Simulation summary

We ran r²SCAN+rVV10 on Co in dilute solid solution in α-tin monoxide [P4/nmm] (remark: it replaces Sn; with a chemical potential of 0.0 eV for the replaced atom) and found that its solution energy relative to the elemental solute is 1.34 eV.

We ran r²SCAN shifted to the HSE06 gap on monoclinic zinc tetraphosphide [P2<sub>1</sub>/c] and found that its refractive index at 589 nm in a direction 44° from the a axis is 3.79, its refractive index along the b axis at 589 nm is 4.04 and its refractive index (589 nm, 34° from c) is 4.14.

When CrIr5 [Cmmm] is calculated with r²SCAN, the stiffness coefficient c<sub>44</sub> is 261 GPa, the stiffness coefficient c<sub>55</sub> is 271 GPa and the stiffness coefficient c<sub>66</sub> is 261 GPa.

When H [Pa-3] (at 3 GPa) is calculated with rVV10 (remark: doubtful: two programs disagree under rVV10), the minimum optical phonon frequency ω<sub>min</sub> at the Γ point (imaginary modes negative) is 130.3 cm^-1.

When Rb2GeCl6 [Fm-3m] is calculated with r²SCAN+rVV10, the Cl 3p-band center vs. VBM (occupied states) is -1.46 eV.

We ran r²SCAN on hexagonal Ba<sub>3</sub>SrNb<sub>2</sub>O<sub>9</sub> [P6<sub>3</sub>/mmc] and found that its distance to the convex hull is 13 meV per atom, its cohesive energy is 6.26 eV/atom and its crystal density is 5.53 g/cc.

When the (0 1 0) surface plane of orthorhombic Tc<sub>3</sub>Co [Pmm2] is calculated with RPBE, the ΔE<sub>ads</sub> of undissociated N<sub>2</sub> at the RPBE level is -0.36 eV.

When tetragonal LaScIn [P4/nmm] is calculated with r²SCAN, the bulk modulus B is 50 GPa.

When substitutional nickel on the bismuth site in orthorhombic Bi<sub>2</sub>Se<sub>2</sub>S [Pnma] (4c position, (x, y, z) = (0.01, 0.25, 0.17)) is calculated with r²SCAN+rVV10 with HSE06 band edges (remark: further charges may be stable), the ZPL for capture of a valence-band hole (initial charge state +2) is 0.96 eV, the Franck–Condon relaxation energy on hole trapping by the +2 charge state is 0.61 eV, the mean phonon energy of the q → q + 1 hole-capture transition with q = +2 is 17 meV, the lower bound on the Huang–Rhys factor S for hole capture in charge state +2 is 36.8 and the classical hole capture barrier from the configuration coordinate diagram (initial charge +2) is 0.05 eV.

When monoclinic Mn<sub>2</sub>TiF<sub>8</sub> [C2/m] is calculated with r²SCAN+U, the magnetic moment per atom is 0.00 μB/atom.

We ran r²SCAN on tetragonal SbBO<sub>4</sub> [I4<sub>1</sub>/amd] and found that its highest phonon frequency ω<sub>max</sub> is 1150 cm^-1, its ω<sub>LO</sub>,max at Γ is 1148 cm^-1, its centroid of the phonon DOS is 534 cm^-1, its Debye temperature θ<sub>D</sub> from the average phonon frequency is 1025 K, its largest gap in the phonon spectrum is 66 cm^-1 and its vibrational zero-point energy is 99.4 meV per atom.

We ran GGA-PBEsol on stannite Cu<sub>2</sub>HgSnS<sub>4</sub> ([100] axis strained uniaxially by -4.5%) and found that its strain energy is 5.286 meV per atom and its longitudinal stress in uniaxial tension (+) or compression (−) is -1.657 GPa.